Calculated properties

crystal	symmetry	case	theory	remark	average outward displacement of the defect's nearest neighbors [Å]	largest displacement magnitude among host-lattice atoms [Å]
orthorhombic MnSnSb2O8	Cmmm, #65	neutral O monovacancy (next to 1 Mn, 1 Sb and 1 Sn), periodic cell with 24 atoms	r²SCAN	not the ground state	-0.012	0.170
rhombohedral Ba3Cr2S6	R-3c, #167	neutral Ba monovacancy, periodic cell with 44 atoms	r²SCAN	not the ground state	0.069	0.146